Simulation summary

## SrTa2N4 in Cmcm, hole-type charge carriers
r²SCAN+SOC results
remark: The undoped crystal's own electrons and holes change the coefficient by 10 μV/K or more up to 10¹⁸ per cm³ at 600 K and up to 10¹⁹ at 900 K, and the second set's often at heavier doping and lower temperature too. Those values, of which some even have their sign reversed, hang on the gap, and on giving electrons and holes the same relaxation time. r2SCAN usually makes a gap too narrow. HSE06 gives these bands a gap of 1.15 eV
peak relaxation-time-normalized power factor at 300 K: 21 ×10¹⁰ W/(m K² s)
peak relaxation-time-normalized power factor at 600 K: 43 ×10¹⁰ W/(m K² s)
peak relaxation-time-normalized power factor at 900 K: 54 ×10¹⁰ W/(m K² s)

## alpha-NaFeO2-type SrHfN2, hole-type charge carriers
HSE06+SOC results
maximum power factor divided by relaxation time at 300 K with a Seebeck coefficient magnitude of at least 100 μV/K: 4.5 ×10¹⁰ W/(m K² s)
maximum power factor divided by relaxation time at 600 K with a Seebeck coefficient magnitude of at least 100 μV/K: 21 ×10¹⁰ W/(m K² s)

## HgZnS2 in P-4m2, hole-type charge carriers
HSE06+SOC results
peak relaxation-time-normalized power factor at 300 K: 8.4 ×10¹⁰ W/(m K² s)
peak relaxation-time-normalized power factor at 600 K: 30 ×10¹⁰ W/(m K² s)
peak relaxation-time-normalized power factor at 900 K: 60 ×10¹⁰ W/(m K² s)

## Cs2Hg3S4 in Ibam, n-type conduction
r²SCAN+SOC results
peak relaxation-time-normalized power factor at 300 K: 2.3 ×10¹⁰ W/(m K² s)
peak relaxation-time-normalized power factor at 600 K: 6.1 ×10¹⁰ W/(m K² s)
peak relaxation-time-normalized power factor at 900 K: 10 ×10¹⁰ W/(m K² s)

## Ni2In-type calcium difluoride in P6_3/mmc, n-type conduction
r²SCAN+SOC results
peak relaxation-time-normalized power factor at 300 K: 3.7 ×10¹⁰ W/(m K² s)
peak relaxation-time-normalized power factor at 600 K: 10 ×10¹⁰ W/(m K² s)
peak relaxation-time-normalized power factor at 900 K: 19 ×10¹⁰ W/(m K² s)

## layered LiRhO2 in R-3m, electrons
r²SCAN+SOC results
peak relaxation-time-normalized power factor at 300 K: 28 ×10¹⁰ W/(m K² s)
peak relaxation-time-normalized power factor at 600 K: 66 ×10¹⁰ W/(m K² s)
peak relaxation-time-normalized power factor at 900 K: 90 ×10¹⁰ W/(m K² s)

## Au2HfTe3 in C2/m, n-type conduction
r²SCAN+SOC results
remark: The undoped crystal's own electrons and holes change the coefficient by 10 μV/K or more up to 10¹⁹ per cm³ at 600 K and up to 10²⁰ at 900 K, and the second set's often at heavier doping and lower temperature too. Those values hang on the gap, and on giving electrons and holes the same relaxation time. r2SCAN usually makes a gap too narrow. HSE06 gives these bands a gap of 0.71 eV
peak relaxation-time-normalized power factor at 300 K: 21 ×10¹⁰ W/(m K² s)
peak relaxation-time-normalized power factor at 600 K: 43 ×10¹⁰ W/(m K² s)
peak relaxation-time-normalized power factor at 900 K: 54 ×10¹⁰ W/(m K² s)

## Ag3NbSe2S2 in Cmm2, hole-type charge carriers
HSE06+SOC results
peak relaxation-time-normalized power factor at 300 K: 14 ×10¹⁰ W/(m K² s)
peak relaxation-time-normalized power factor at 600 K: 37 ×10¹⁰ W/(m K² s)
peak relaxation-time-normalized power factor at 900 K: 56 ×10¹⁰ W/(m K² s)

## Ba2YO3F in P4/nmm, hole-type charge carriers
r²SCAN+SOC results
maximum power factor divided by relaxation time at 300 K with a Seebeck coefficient magnitude of at least 100 μV/K: 13 ×10¹⁰ W/(m K² s)

## alpha-SrGe(PO4)2, hole-type charge carriers
HSE06+SOC results
peak relaxation-time-normalized power factor at 300 K: 11 ×10¹⁰ W/(m K² s)
peak relaxation-time-normalized power factor at 600 K: 24 ×10¹⁰ W/(m K² s)
peak relaxation-time-normalized power factor at 900 K: 30 ×10¹⁰ W/(m K² s)

## Ca5Ge2N6 in C2/c, hole-type charge carriers
r²SCAN+SOC results
peak relaxation-time-normalized power factor at 300 K: 8.8 ×10¹⁰ W/(m K² s)
peak relaxation-time-normalized power factor at 600 K: 15 ×10¹⁰ W/(m K² s)
peak relaxation-time-normalized power factor at 900 K: 17 ×10¹⁰ W/(m K² s)

## Cu2CrS4 in I-42m, hole-type charge carriers
r²SCAN+SOC results
remark: The undoped crystal's own electrons and holes change the coefficient by 10 μV/K or more up to 10¹⁹ per cm³ at 600 K and up to 10²⁰ at 900 K, and the second set's often at heavier doping and lower temperature too. Those values hang on the gap, and on giving electrons and holes the same relaxation time. r2SCAN usually makes a gap too narrow. HSE06 gives these bands a gap of 1.15 eV
peak relaxation-time-normalized power factor at 300 K: 12 ×10¹⁰ W/(m K² s)
peak relaxation-time-normalized power factor at 600 K: 29 ×10¹⁰ W/(m K² s)
peak relaxation-time-normalized power factor at 900 K: 48 ×10¹⁰ W/(m K² s)